crystal  space group  theory  result
Zn2RaP2  P-3m1  TM  unit-cell volume 111.5 Å³; number of formula units Z 1; volume per atom 22.31 Å³
Mg2Tl3SbTe6  C2/m  r2SCAN+rVV10  unit-cell volume 730.3 Å³; number of atoms in the cell 24
BaSn2O4H2  P2_1/m  r2SCAN+rVV10  unit-cell volume 293.4 Å³; number of atoms in the cell 18
Eu3Ba2Si7  P-62m  PBE+U  unit-cell volume 311.0 Å³; number of formula units Z 1